Simulation summary

1. CsErZnSe3 (Cmcm), Zn-site Al (Al(Zn)): r²SCAN+rVV10 with HSE06 band edges (remark: further charges may be stable; 4f levels left out) transition level above valence band (+1/-1) 2.80 eV, transition level below conduction band (+1/-1) 0.25 eV
2. Ni3Rh2 (I4/mmm): DFT-r2SCAN field gradient Vzz (Rh) -0.29 ×10²¹ V/m², field gradient's asymmetry (Rh) 0.00
3. PbPdO2 (Imma): DFT-r2SCAN bulk over shear modulus 4.44, longitudinal sound speed 3.64 km/s, transverse sound speed 1.52 km/s, mean sound speed 1.71 km/s, Debye temperature 206 K, minimum lattice thermal conductivity 0.60 W/(m K)
4. FeCo3 (P4/mmm), (101)-oriented surface: DFT-r2SCAN surface energy 2.8 J/m2
5. Ba3Mo2O7 (I4/mmm): DFT-r2SCAN formation energy -2.7 eV/atom
6. lithium triniobate (P21/c), Ta interstitial defect (Ta(i)): the study of a defect in DD-RSH-CAM (with r²SCAN's lattice and size correction) defect's acceptor level by DD-RSH-CAM, above the valence-band top 5.03 eV
7. Im-3 IrP3(110)/Fm-3m Li2Se(110) interface: r²SCAN+rVV10 work of separation 1.03 J/m², shortest distance across 2.48 Å, interface dipole 0.88 eV
8. zinc-blende BP (F-43m), -1% uniaxial strain along [110]: DFT-r2SCAN lowest optical phonon at the zone centre (negative if imaginary) 819.0 cm⁻¹, mean electronic relative permittivity 8.741, long-wavelength refractive index (mean over directions) 2.957; vs experiment: unstrained BP (F-43m): refractive index 3.26 (at 514.5 nm, 298 K, Brewster angle); unstrained BP (zinc-blende, F-43m): electronic permittivity 8.2
9. CaRhBi3 (Amm2): r²SCAN+rVV10 states at the Fermi level per eV per atom of its element (Ca 3d) 0.26, states at the Fermi level per eV per atom of its element (Rh 4d) 0.55, states at the Fermi level per eV per atom of its element (Bi 6s) 0.032, states at the Fermi level per eV per atom of its element (Bi 6p) 0.48
10. FeMoN2 (P63/mmc): DFT-r2SCAN log moment slope with log volume 0.31, hydrostatic bulk modulus 279 GPa
11. Ge2SiS4 (P21/c), Ge-on-Si antisite (Ge(Si)): r²SCAN+rVV10 with HSE06 band edges transition level above valence band (+1/0) 0.18 eV, transition level below conduction band (+1/0) 2.87 eV, transition level above valence band (0/-2) 2.05 eV, transition level below conduction band (0/-2) 0.99 eV
12. Si25Te40Se35 glass: r²SCAN+rVV10 (remark: a learned potential made the glass) harmonic heat capacity (500 K) 0.282 J/(g K), harmonic heat capacity (600 K) 0.284 J/(g K)
13. Sr4RhAg (C2/c): PET-OMAD-S (machine-learned potential) shear modulus (Hill average) 10.30 GPa, Young's modulus (Hill average) 26.81 GPa, Poisson's ratio (Hill average) 0.302, longitudinal speed of sound in a polycrystal 2.810 km/s, transverse speed of sound in a polycrystal 1.497 km/s, elastic Debye temperature 154.0 K
14. Ni2Te3O8 (C2/c): r²SCAN+U bulk modulus 57 GPa
15. C9H10ClNO3 (Cc): r²SCAN+rVV10 electrons per atom (filled shells, C 2p) 2.6, band centre from the valence band top (filled shells, C 2p) -4.40 eV, electrons per atom (filled shells, H 1s) 0.6, band centre from the valence band top (filled shells, H 1s) -5.82 eV, electrons per atom (filled shells, O 2p) 4.7, band centre from the valence band top (filled shells, O 2p) -3.57 eV
16. Pd5Sn3 (Cmmm): DFT-r2SCAN volume 17 Å³/atom
17. LaTeBr (Pnma): r²SCAN+rVV10 shifted to the HSE06 gap calculated onset above band gap 0.90 eV, onset of direct absorption at 10 per μm 2.68 eV, direct absorption at 589 nm 0.60 per μm, efficiency of an ideal solar cell 0.5 μm thick by direct absorption 12.6 %
18. HfZr12Bi3 (Pmmm): DFT-r2SCAN interband ε2 (0.5 eV) 110, interband ε2 (0.75 eV) 67, interband ε2 (1 eV) 40, interband ε2 (1.25 eV) 28, interband ε2 (1.5 eV) 25, interband ε2 (2 eV) 23
19. KNaLiAg3P2 (R3m), on the lattice of KNaLiAu3P2: DFT-r2SCAN onset of strong absorption (10 per μm) 1.490 eV, refractive index at 589 nm 3.872, refractive index at 193 nm 1.134, extinction coefficient at 193 nm 1.355
20. SrCaAg2F6 (P21/c): DFT-r2SCAN electrons per atom (filled shells, Ag 4d) 9.9, band centre from the valence band top (filled shells, Ag 4d) -0.82 eV, electrons per atom (filled shells, F 2p) 5.8, band centre from the valence band top (filled shells, F 2p) -3.29 eV
21. Rb3KLi2Y2(O2)F10 (C2/c), (010)-oriented surface: r²SCAN+rVV10 surface energy 0.6 J/m2
22. SnGeO4 (Cmmm), Tm on Sn's site: r²SCAN with HSE06 band edges (remark: further charges may be stable) zero phonon line (electron capture at charge 0) 2.19 eV, relaxation energy (electron capture at charge 0) 1.10 eV, mean phonon energy (electron capture at charge 0) 57 meV, lower bound on the Huang Rhys factor (electron capture at charge 0) 19.3, classical barrier to nonradiative capture (electron capture at charge 0) 0.27 eV, emission peak if radiative (electron capture at charge 0) 1.09 eV
23. RhPt3Ga (Cmcm): DFT-r2SCAN electrons per atom (filled shells, Rh 4d) 8.3, band centre from the Fermi level (filled shells, Rh 4d) -2.61 eV, electrons per atom (filled shells, Pt 5d) 8.9, band centre from the Fermi level (filled shells, Pt 5d) -3.63 eV, electrons per atom (filled shells, Ga 4s) 1.2, band centre from the Fermi level (filled shells, Ga 4s) -7.71 eV
24. PaBr4 (I41/amd): r²SCAN+rVV10 mean Bader charge (Pa) 2.34 e, mean Bader charge (Br) -0.58 e